HSE06 run on HfSiO4 in I41/amd, Si on Hf's site next to Ti on Hf's site finished: trap level Et − Ev (2−/3−) = 5.85 eV, trap depth Ec − Et (2−/3−) = 1.39 eV
rSCAN run on Ga4AlP4Sb in Imm2, -3% biaxial strain in the (001) plane, other dimensions held finished: computed band gap = 0.7 eV
r2SCAN run on silver hexafluoroantimonate (AgSbF6) in P42/mcm finished: ΔE_hull = 0.0 meV per atom, crystal binding energy relative to isolated atoms = 3.56 eV/atom, ρ = 4.89 g/cc, SOC-corrected formation energy = -2.213 eV/atom [experiment: AgSbF6 (KSbF6 type, cubic, Ia-3): density = 4.75 g/cm³ (pycnometry)]
r2SCAN run on CuGeON in Pmc21 finished: pressure shift rate of the highest-frequency vibrational mode = -3.2 cm-1/GPa, γi of the highest-frequency mode = -0.26, lowest mode Grüneisen parameter γi, excluding modes below 50 cm-1 = -1.0, B = 74 GPa
r2SCAN+SOC run on NaSnP in P63mc (remark: The undoped crystal's own electrons and holes change the coefficient by 10 μV/K or more up to 10¹⁹ per cm³ at 900 K, and the second set's often at heavier doping and lower temperature too. Those values hang on the gap, and on giving electrons and holes the same relaxation time. r2SCAN usually makes a gap too narrow. HSE06 gives these bands a gap of 1.04 eV) finished: undoped Seebeck coefficient at 600 K = -172 uV/K, undoped Seebeck coefficient at 900 K = -124 uV/K
r2SCAN+U run on SnVSbO6 in P42nm finished: volume = 11 Å³/atom
r2SCAN run on MnRhPtCu in Pmmm finished: principal component of the electric field gradient at the manganese site = 1.63 ×10²¹ V/m², magnitude of CQ(Mn) = 13.0 MHz, frequency of the uppermost Mn NQR line = 3.87 MHz, principal component of the electric field gradient at the rhodium site = -3.36 ×10²¹ V/m², EFG asymmetry parameter η at the Rh site = 0.36
r2SCAN+rVV10 run on Y5AuSb2 in Pnma finished: density of states at the Fermi energy = 0.75 per eV per atom
r2SCAN run on amorphous ZnSnO3, Ge on Zn's site, mean over sites, Fermi level at the valence band's top, against Ge and hcp Zn (remark: the same calculation in HSE06 failed its lab check; a learned potential made the glass) finished: defect formation energy E_f in the +2 charge state = -2.76 eV, defect formation energy E_f in the 0 charge state = 0.87 eV
r2SCAN+rVV10 run on PtPd2Al in I4/mcm, manganese atom occupying a platinum lattice site (Mn_Pt), 1-in-8 replacement finished: near-Fermi-level density of states (DOS, window half-width ≈ 0.4 eV) = 0.470 states/eV per atom, spin polarization near the Fermi level = 1.17 %, cell spin magnetic moment = 4.814 μB, largest on-site spin moment = 4.223 μB
HSE06 run on LaNbO4 in I41/a, O vacancy finished: trap level Et − Ev (1−/2−) = 5.77 eV
r2SCAN+rVV10 run on Cd2GeTe2Se in R3m finished: computed direct band gap = 1.42 eV
PBEsol+DMFT run on Cu3InO6 in C2/m, mercury atom occupying a copper lattice site (Hg_Cu) (4-fold site), 1-in-9 replacement finished: largest persistent d-electron local moment in the paramagnet = 0.499 μB, largest instantaneous d-shell moment m_inst = 1.023 μB
r2SCAN+SOC run on CaLaCo4Si2 in P-6m2 finished: MCA constant = -1.97 MJ/m³, MCA energy = -0.45 meV per magnetic atom
r2SCAN with HSE06 band edges run on Mg3V2O8 in R-3m, Mg vacancy (remark: further charges may be stable) finished: ZPL of the conduction-band-to-defect transition (initial charge state -1) = 3.61 eV, reorganization energy for electron capture by the q = -1 defect = 0.80 eV, mean phonon energy of the q → q − 1 electron-capture transition with q = -1 = 76 meV, lower limit on the Huang–Rhys factor for electron capture by a center of charge -1 = 10.5, classical energy barrier to non-radiative electron capture by the defect in charge state -1 = 2.46 eV, photoluminescence peak energy for radiative recombination of a conduction-band electron with the defect in charge state -1 = 2.81 eV
PBEsol run on ordered MgIn0.75Ga0.25(110) slab in P4/mmm, film 4.5 angstroms in thickness finished: electron work function = 3.8 eV
r2SCAN+U run on CaV2O(PO4)2 in Pnma finished: incompressibility = 100 GPa
r2SCAN run on K4P2S6·4H2O in P21/c finished: enthalpy of formation = -1.1 eV/atom
HSE06 run on MgPtTe2 in Immm finished: computed band gap = 0.0 eV
r2SCAN run on SrOs3RhB4(100) slab in P2 finished: electron work function = 3.1 eV
HSE06 run on half-Heusler NbCoSn finished: computed band gap = 1.4 eV
r2SCAN+rVV10 run on Sc14Os3Te8 in P4/mnc finished: magnetic moment = 0.0 μB/atom
r2SCAN run on FeSi-type ZrSb finished: bare conduction-electron plasma energy Ep = 3.80 eV, lowest bulk plasmon energy = 17.26 eV, total solar absorptance of an opaque surface = 51 %, VLT (10 nm film) = 26 %, mean imaginary part of the interband dielectric function from 800 to 2500 nm = 18
r2SCAN run on CaPd2In2 in P21/m finished: CIELAB lightness = 79, CIELAB a* (+ red, − green) = 4, CIELAB yellow-blue coordinate b* = 8, CIELAB chroma = 9
PET-MAD-S 1.6 (machine-learned potential) run on Sr3MgSe2S2 in P4mm, 2:2 superlattice finished: enthalpy of formation = -2.1 eV/atom
HSE06 run on Ge(SO3)2 in P21/c, Cl on O's site, site 4e at 0.3 0.72 0.59 finished: trap level Et − Ev (1+/0) = 2.67 eV, trap depth Ec − Et (1+/0) = 2.40 eV, trap level Et − Ev (0/1−) = 4.03 eV, trap depth Ec − Et (0/1−) = 1.04 eV
r2SCAN run on antiperovskite Mn3SnN, neutral nitrogen-site vacancy (V_N), N-rich regime finished: unrelaxed defect formation energy = 2.09 eV, ΔM_net = 0.0 μB
r2SCAN+U run on Rb2CrO3 in C2/c finished: average partial charge on rubidium by Bader partitioning = 0.84 e, average partial charge on chromium by Bader partitioning = 1.96 e, average partial charge on oxygen by Bader partitioning = -1.21 e
r2SCAN run on Y11Nb3O24 in P1 (remark: signs depend on the cell's orientation) finished: piezo constant e11 = -0.38 C/m², piezo constant e12 = -0.15 C/m², piezo constant e13 = -0.15 C/m², piezo constant e14 = -0.39 C/m², piezo constant e15 = -0.04 C/m², piezo constant e16 = -0.06 C/m²
r2SCAN run on Sr3PdPt6B2 in R-3m finished: imaginary part of the interband dielectric function at 0.5 eV = 47, imaginary part of the interband dielectric function at 0.75 eV = 41, imaginary part of the interband dielectric function at 1 eV = 42, imaginary part of the interband dielectric function at 1.25 eV = 40, imaginary part of the interband dielectric function at 1.5 eV = 32, imaginary part of the interband dielectric function at 2 eV = 15
r2SCAN+SOC run on C13H12F3N5 in P-1 finished: VB spin splitting = 0.00 meV, linear spin-splitting coefficient for holes = 0.00 eV Å, conduction-band spin splitting = 0.00 meV, conduction-band spin-splitting coefficient α = 0.00 eV Å
PBEsol+DMFT run on YMnCuP2 in I-4m2 (remark: not the ground state) finished: computed band gap = 0.0 eV